{"formula": "MgAu5Zn2", "sg": "I4/mmm", "xc": "PET-MAD-S 1.6 (machine-learned potential)", "incompressibility [GPa]": 108}
{"formula": "CuAu-I ordered In0.5Ga0.5As", "sg": "P-4m2", "xc": "r²SCAN", "average static dielectric constant": 15.1, "average polar optical phonon (POP) energy [meV]": 31, "average phonon energy ⟨ħω⟩ [meV]": 20}
{"formula": "Si4NbC3N2", "sg": "R-3m", "xc": "r²SCAN", "mean density of states in a window of roughly ±0.2 eV centred on E_F [states/eV per atom]": 0.205}
{"formula": "Hf4SiC2P", "sg": "P-6m2", "xc": "r²SCAN", "shear modulus [GPa]": 126, "E-modulus [GPa]": 306, "Poisson's coefficient ν": 0.22, "volumetric mass density [g/cm^3]": 10.8, "bulk modulus (K) [GPa]": 178, "universal elastic anisotropy index": 0.09}